First-principles data

Hf2TiGeSi4 (Pm) was studied in PET-OMat-S (machine-learned potential), where its unit-cell volume (8 atoms) equals 135.1 Å³.
Ba4SbTe2Br (I4/mmm) was studied in OFR2, where its unit cell volume equals 660.2 Å³ and its number of atoms in the cell equals 16.
Within r2SCAN+rVV10, Cd3PbTe4 (Pmm2) is found to have a unit cell volume (Z = 1) of 299.8 Å³.
Within r²SCAN, Sn5Ge4Si (Cm) is found to have a cell volume (20 atoms) of 565.2 Å³.
TaWMoNi (F-43m) was studied in EAM (force field), where its volume of the unit cell equals 244.9 Å³ and its number of formula units Z equals 4.
LuTaO4 (Pc) was studied in r²SCAN, where its volume of the conventional unit cell equals 145.3 Å³ and its number of formula units Z equals 2.
Within r2SCAN+rVV10, ZnSb2 (Pna21) is found to have a conventional cell volume of 367.8 Å³ and a number of formula units Z of 4.
L12 AlCu3 (Pm-3m) was studied in PBEsol, where its unit cell volume (Z = 1) equals 48.09 Å³.
Within PBE, MgSnN2 (P-4m2) is found to have a unit-cell volume of 57.05 Å³ and a number of formula units Z of 1.
Within PBEsol, zinc blende SnC (F-43m) is found to have a unit cell volume of 127.6 Å³, a number of atoms in the cell of 8 and a volume per atom of 15.95 Å³.
Tl4OTe (P2_1/m) was studied in r2SCAN+rVV10, where its cell volume equals 362.2 Å³, its number of atoms in the cell equals 12 and its volume per atom equals 30.18 Å³.
AgGaSnSe4 (I-4) was studied in LDA, where its volume of the conventional unit cell (14 atoms) equals 351.5 Å³ and its volume per atom equals 25.11 Å³.
Within PET-OMat-S (machine-learned potential), Ca2CrNbO6 (P2_1/c) (remark: not the ground state) is found to have a conventional cell volume of 239.1 Å³ and a number of atoms in the cell of 20.
SnS2 (Fd-3m) was studied in PET-OMat-S (machine-learned potential), where its cell volume equals 1163 Å³ and its number of formula units Z equals 16.
Within PET-OMAD-S (machine-learned potential), Pb3CdSe4 (C2/m) is found to have a conventional cell volume of 428.2 Å³, a number of formula units Z of 2 and a volume per atom of 26.76 Å³.
Within r²SCAN, CaAu (Pm-3m) is found to have a cell volume (Z = 1) of 46.88 Å³ and a volume per atom of 23.44 Å³.